{"formula": "K2LiBi", "sg": "Cmcm", "xc": "r2SCAN+rVV10", "energy above hull (E_hull) [meV atom⁻¹]": 5, "crystal binding energy relative to isolated atoms [eV atom⁻¹]": 2.05, "density [g/cm³]": 3.33, "formation energy with SOC [eV atom⁻¹]": -0.538}
{"formula": "CsPb2VI8", "sg": "P-1, no. 2", "xc": "r2SCAN+U+rVV10", "energy above hull (E_hull) [meV atom⁻¹]": 34, "density [g/cm³]": 5.40, "formation energy with SOC [eV atom⁻¹]": -0.792}
{"formula": "bismuth thiophosphate", "sg": "P2_1/c, no. 14", "xc": "r2SCAN+rVV10", "B0 [GPa]": 21}
{"formula": "HfTi3O8", "sg": "P-1, no. 2", "case": "evaluated at temperature T = 600 K", "xc": "r2SCAN", "frequency below which phonons contribute 50% of κL [1/cm]": 81, "frequency below which phonons contribute 90% of κL [1/cm]": 438}
{"formula": "LiAsSe2", "sg": "Cc, no. 9", "case": "positive charge carriers (holes)", "xc": "r2SCAN + spin-orbit coupling", "remark": "The undoped crystal's own electrons and holes change the coefficient by 10 μV/K or more up to 10¹⁹ per cm³ at 900 K, and the second set's often at heavier doping and lower temperature too. Those values, of which some even have their sign reversed, hang on the gap, and on giving electrons and holes the same relaxation time. r2SCAN usually makes a gap too narrow. HSE06 gives these bands a gap of 1.21 eV", "maximum S²σ/τ at 300 K [×10¹⁰ W/(m K² s)]": 13, "maximum S²σ/τ at 600 K [×10¹⁰ W/(m K² s)]": 34, "maximum S²σ/τ at 900 K [×10¹⁰ W/(m K² s)]": 50}
{"formula": "YAuGa", "sg": "C2/m, no. 12", "xc": "r2SCAN", "Y 4d contribution to N(EF) in states per eV per Y atom": 0.51, "Au 5d contribution to N(EF) in states per eV per Au atom": 0.063, "Ga 4s contribution to N(EF) in states per eV per Ga atom": 0.024, "Ga 4p contribution to N(EF) in states per eV per Ga atom": 0.30}
{"formula": "WSeTe", "sg": "C2/m, no. 12", "case": "C2/m chemical order, 55% hetero-pairs", "xc": "rev-vdW-DF2", "formation energy [eV atom⁻¹]": -0.29}
{"formula": "MoPd4", "sg": "I4/m", "case": "+3% biaxial strain in the (001) plane", "xc": "SevenNet-l3i5 (machine-learned potential)", "strain-induced change in total energy [meV atom⁻¹]": 7.283, "average in-plane stress (tensile positive) [GPa]": 2.328}
{"formula": "scheelite yttrium niobate", "case": "+2% biaxial (001) strain at constant perpendicular cell length", "xc": "r2SCAN", "E_onset (α = 10 μm⁻¹) [eV]": 4.679, "reflectance (589 nm) [%]": 14.33, "index of refraction n for 589 nm light": 2.218, "imaginary refractive index (589 nm)": 0.000, "index of refraction n for 193 nm light": 2.507, "imaginary refractive index (193 nm)": 0.844}
{"formula": "BaAgAuGeSe4", "sg": "C2", "case": "at 300 K", "xc": "r2SCAN+rVV10", "phonon thermal conductivity [W/(m K)]": 0.66, "lattice thermal conductivity κ_pure of isotopically pure material [W/(m K)]": 0.67, "phonon thermal conductivity κph in grains of size 100 nm [W/(m K)]": 0.55, "lattice component of thermal diffusivity [mm²/s]": 0.45, "volumetric heat capacity at constant volume [MJ/(m³ K)]": 1.48, "anharmonic linewidth/frequency (heat-capacity-weighted, %)": 5.3}
{"formula": "VNi5", "sg": "Cmmm, no. 65", "xc": "HISS", "atomic volume [Å³ per atom]": 10.5}
{"formula": "(110) SrCa3Zn2 surface", "sg": "P4mm, no. 99", "case": "slab thickness = 10.5 Å", "xc": "optPBE-vdW", "remark": "doubtful", "density of states within about 0.2 eV of the Fermi energy [states/eV per atom]": 1.041}
{"formula": "BiCu2Se3", "sg": "Cc", "xc": "r2SCAN+rVV10", "DOS at EF [per eV per atom]": 0.62}
{"formula": "Ta3Fe3Co3ZnAl2", "sg": "Imm2, no. 44", "case": "double counting: fixed, bands: pbesol, kelvin: 600", "xc": "PBEsol+DMFT at 600 K with a fixed double counting", "relative DMFT spectral weight of the magnetic ions at the poorer gap edge (taken as 0 for no gap or a gap set by a wide band) [%]": 0.00}
{"formula": "GaSb/Ga0.0625In0.9375As heterostructure, strained to GaSb (001)", "xc": "HSE06 + spin-orbit coupling", "conduction band lineup (Ga0.0625In0.9375As measured from GaSb) [eV]": -0.892, "valence band lineup (GaSb measured from Ga0.0625In0.9375As) [eV]": 0.544, "theoretical band gap Eg of GaSb [eV]": 0.589, "theoretical band gap Eg of Ga0.0625In0.9375As [eV]": 0.241}
{"formula": "VFeSb", "sg": "P63/mmc", "case": "-3% uniaxial strain along [1-100]", "xc": "WC", "remark": "doubtful", "net magnetic moment μ [μB per atom]": 0.00}
{"formula": "MgZrInAl", "sg": "Pmmm", "xc": "r2SCAN", "DOS at EF [per eV per atom]": 0.28}
{"formula": "Tutton's salt (NH4)2Co(SO4)2·6H2O", "xc": "HSE06", "theoretical Eg (direct) [eV]": 5.08}
{"formula": "AgIn3As2Te2", "sg": "P-4m2, no. 115", "xc": "r2SCAN+rVV10", "Te 5p-band center vs. EF (occupied states) [eV]": -2.74}
{"formula": "(10-14) NiGe(BO3)2 surface", "sg": "R-3, no. 148", "xc": "r2SCAN", "surface energy γ [J m⁻²]": 0.97}
{"formula": "SrHgOSe", "sg": "P63mc", "xc": "r2SCAN", "electric field gradient Vzz at Sr [×10²¹ V/m²]": 11.0, "strontium electric field gradient (EFG) asymmetry parameter": 0.00, "magnitude of the Sr quadrupole coupling constant [MHz]": 81.4, "frequency of the uppermost Sr NQR line [MHz]": 13.6, "electric field gradient Vzz at O [×10²¹ V/m²]": 10.2, "oxygen electric field gradient (EFG) asymmetry parameter": 0.00}
{"formula": "gunningite (ZnSO4·H2O)", "xc": "r2SCAN", "conduction-band density-of-states effective mass [mₑ]": 0.50, "conduction-band effective DOS at 300 K [cm⁻³]": 8.9e+18, "spacing of the two lowest CBs [eV]": 2.05, "mh [mₑ]": 2.4, "DOS effective mass m*_DOS (holes) [mₑ]": 3.0, "effective valence band density of states (300 K) [cm⁻³]": 1.3e+20}
{"formula": "lithium platinate", "sg": "C2/m, no. 12", "case": "positive charge carriers (holes)", "xc": "r2SCAN + spin-orbit coupling", "remark": "The holes are so heavy that they may hop rather than move in bands, which the calculation assumes", "Seebeck coefficient (1e+18 cm⁻³ doping, 900 K) [uV/K]": 861, "Seebeck coefficient (1e+19 cm⁻³ doping, 900 K) [uV/K]": 662, "Seebeck coefficient (1e+20 cm⁻³ doping, 900 K) [uV/K]": 464, "Seebeck coefficient (1e+21 cm⁻³ doping, 900 K) [uV/K]": 264}
{"formula": "CaFeMnP2", "sg": "I-4m2, no. 119", "xc": "HSE06", "minimum optical phonon frequency ω_min at the Γ point (imaginary modes negative) [1/cm]": 186.7}
{"formula": "SrDy2O4", "sg": "Pnma, no. 62", "case": "evaluated at temperature T = 600 K", "xc": "r2SCAN", "cutoff frequency for 50% of the phonon heat transport in 100 nm grains [1/cm]": 70, "cutoff frequency for 90% of the phonon heat transport in 100 nm grains [1/cm]": 162}
{"formula": "Mg2ZnAl2", "sg": "P4/mbm, no. 127", "xc": "r2SCAN", "width of the photon-energy range with hyperbolic dispersion [eV]": 0.00, "interband ε2 averaged over 800–2500 nm": 47}
{"formula": "KNaGeO3", "sg": "Pna2_1, no. 33", "xc": "r2SCAN shifted to the HSE06 gap", "a-axis refractive index at 589 nm": 1.65, "RI at 589 nm (along b)": 1.68, "refractive index for 589 nm light polarised parallel to the c-axis": 1.63}
{"formula": "Mg4Se2I3Br", "sg": "Cm, no. 8", "xc": "r2SCAN+D3(BJ)-ATM", "theoretical minimum direct energy gap [eV]": 3.165}
{"formula": "La6GeSi2Br3", "sg": "C2/m, no. 12", "xc": "r2SCAN+rVV10", "width of the photon-energy range with hyperbolic dispersion [eV]": 0.00, "interband ε2 averaged over 800–2500 nm": 5.3}
{"formula": "RbKPdC2", "sg": "P3m1, no. 156", "xc": "HSE06", "lattice parameter along the a axis [angstrom]": 5.299, "cell parameter along the c axis [angstrom]": 5.278, "density [g/cm³]": 3.299, "nearest-neighbor distance averaged over all atoms [angstrom]": 2.146}
{"formula": "Ga2Al3P5", "sg": "Cm, no. 8", "case": "uniaxially strained by +1.5% along [100], zero transverse strain", "xc": "WC", "theoretical band gap [eV]": 1.41}
{"formula": "InGaAl3Sb5", "sg": "Cm", "case": "+0.8% biaxial strain in the (001) plane", "xc": "PET-OMat-S+D3(BJ) (machine-learned potential)", "atomic volume [Å³ per atom]": 30.4}